Ta3NbW2Ag2 [Pmm2] by PBEsol+DMFT → electronic heat capacity coefficient γ 19.280 mJ/(mol K²)
HfCu6Al6 [Immm] by DFT (r2SCAN) → energy above hull 0.0 meV/atom, cohesive energy 4.28 eV/atom, states at Fermi level 0.30 per eV per atom, unenhanced Sommerfeld coefficient 9.1 mJ/(mol K²), density 6.71 g/cm³, formation energy with spin-orbit coupling -0.339 eV/atom